Simulation summary

r2SCAN+U run on Ac2ZnFeO6 (C2/m, no. 12) finished: net magnetic moment = 4.0 μB/formula unit
DFT-HSE06 run on Ca2CrVO6 (C2/m, no. 12) (remark: another spin order may be lower) finished: net magnetic moment = 3.0 μB/formula unit
DFT-r2SCAN run on Ba3PdRu2O9 (P63/mmc, no. 194) finished: magnetic moment = 0.00 μB/formula unit
r2SCAN+rVV10 run on LiBaCeTe3 (Cmcm, no. 63) finished: total spin moment = 0.00 μB/formula unit
DFT-r2SCAN run on Ba4PaIr3O12 (R-3m, no. 166) finished: total magnetic moment = 0.00 μB per formula unit
DFT-r2SCAN run on MnAu14Sb (Amm2) finished: magnetic moment per formula unit = 0.00 μB
DFT-r2SCAN run on PtV2Nb2O9 (Cmc21, no. 36) finished: total spin moment = 0.01 μB per formula unit
AM05 run on MnRu3Ga4 (P4/mmm, no. 123) (remark: another spin order may be lower) finished: net moment = 2.51 μB/formula unit
DFT-PBE run on ZrVN2 (P-3m1, no. 164) (remark: another spin order may be lower) finished: total magnetic moment = 0.86 μB/formula unit
PBE0 run on alpha-ferric oxide (R-3c, no. 167) finished: magnetic moment = 0.00 μB/formula unit
DFT-r2SCAN run on iridium disulfide (IrS2) (P-3m1, no. 164) finished: total spin moment = 0.00 μB per formula unit
HSEsol run on LiBe2InTe4 (I-4, no. 82) finished: net moment = 0.00 μB/formula unit
HSE06+D3 run on Na2ZrI6 (R-3) finished: net moment per formula unit = 0.00 μB
r2SCAN+rVV10 run on Cs2AgF4 (Cmce) finished: net moment = 1.00 μB/formula unit
DFT-PBEsol run on Mn6Fe6Ga2AsP (I-42m) (remark: another spin order may be lower) finished: magnetic moment per formula unit = 23.55 μB
DFT-PBE run on LiMnCoNi (F-43m, no. 216) finished: net magnetic moment = 3.2 μB per formula unit